Calculations on Cu2MgSiSe2S2 in C2, #5 with r2SCAN yield a centre of the most intense infrared absorption band of 484 1/cm, an integrated intensity of the strongest infrared absorption band of 596 km/mol, a total integrated IR intensity of 2266 km/mol and a frequency of the highest polar LO mode of 514 1/cm.
With r²SCAN+rVV10, we obtain for C22H46N6S2 in P-1, #2 a ΔEf of -0.15 eV atom⁻¹.